Calculated properties

Formula & Space group & Theory & Remark & Highest phonon wavenumber at q = 0 (without LO–TO splitting) [cm⁻¹] \\
\hline
Al₃P₂As & No. 44 & GFN1-xTB (tight binding) & without LO-TO splitting & 402 \\